Simulation summary

formula, symmetry, functional, Y 4d electron count per atom (filled states), normalized first moment of the occupied Y 4d projected density of states about EF [eV], Sc 3d electron count per atom (filled states), normalized first moment of the occupied Sc 3d projected density of states about EF [eV], Zr 4d electron count per atom (filled states), normalized first moment of the occupied Zr 4d projected density of states about EF [eV]
YSc4Zr, Amm2, r2SCAN, 2.4, -1.07, 1.8, -0.89, 3.2, -0.97